| crystal | space group | theory | remark | frequency of the most unstable phonon mode [cm⁻¹] | highest lattice vibrational frequency [cm⁻¹] |
|---|---|---|---|---|---|
| cubic Bi₂Pd₂O₇ | Fd3̄m, no. 227 | r2SCAN | has imaginary modes | -47 | 625 |